Computed values

formula  space group  system  theory  remark  result
Ba4Br2Si3  #14  -  r2SCAN+rVV10 shifted to the HSE06 gap  -  index of refraction at 589 nm along a principal axis tilted 15° from a 3.08; index of refraction along b at a wavelength of 589 nm 3.24; refractive index at 589 nm at 27° to the c axis 3.29
In2S4Sn  #62  -  r²SCAN  -  b-axis electron effective mass 0.29 mₑ; electron effective mass along the a axis 0.33 mₑ; effective electron mass in the c direction 1.4 mₑ
MgMn2O9P2  #62  -  r2SCAN+U shifted to the HSE06 gap  -  calculated optical absorption onset relative to Eg 0.52 eV; direct absorption edge (α = 10 μm⁻¹) 3.00 eV; direct-transition absorption coefficient α(589 nm) 0.00 per μm; ideal solar cell efficiency η (thickness L = 0.5 μm, direct absorption) 4.4 %
CuInLa2  #123  -  r²SCAN  -  single-crystal elastic constant C11 69.8 GPa; single-crystal elastic constant C12 38.7 GPa; single-crystal elastic constant C13 45.3 GPa; single-crystal elastic constant C33 66.9 GPa; single-crystal elastic constant C44 27.2 GPa; single-crystal elastic constant C66 26.6 GPa
Ni3Ge  P63/mmc  -  r²SCAN  -  volume-specific absorption cross-section σ_abs/V of a small sphere in H₂O (400–700 nm) 22 μm²/μm³; volume-specific absorption cross-section σ_abs/V of a small sphere in H₂O (700–1350 nm) 3.9 μm²/μm³
amorphous B47N29Si24 at 2.443 g/cm³  -  -  r2SCAN+rVV10  a learned potential made the glass; this method failed its lab check; its conductivities tend to be low  κAF(100 K) 0.413 W m⁻¹ K⁻¹; κAF(150 K) 0.642 W m⁻¹ K⁻¹; κAF(200 K) 0.818 W m⁻¹ K⁻¹; κAF(250 K) 0.950 W m⁻¹ K⁻¹; κAF(400 K) 1.18 W m⁻¹ K⁻¹; κAF(500 K) 1.26 W m⁻¹ K⁻¹
Sb2SiZr6 (10-10)  #189  Zr termination above Sb  r²SCAN  -  half the trace of the surface stress tensor (tensile positive) 0.8 N/m
Ta2Te3  #11  -  r2SCAN+rVV10  metallic, and in good metals electrons carry most of the heat  Pugh ratio (K/G) 1.50; longitudinal acoustic velocity 2.78 km/s; vt 1.65 km/s; mean sound speed 1.83 km/s; ΘD 183 K; minimum lattice thermal conductivity κ_min 0.38 W m⁻¹ K⁻¹
AlAsO6V  #102  -  r2SCAN+U  -  in-plane (ab) electron effective mass 4.5 mₑ; effective electron mass in the c direction 15 mₑ
Ir2LiZn4  #139  -  r²SCAN  -  shear modulus μ 56 GPa; E-modulus 148 GPa
CsSbSr  #129  -  TASK  -  me* 0.76 mₑ
Al4FeRu3  #123  -  SevenNet-0 (machine-learned potential)  -  atomic volume 13 Å³ per atom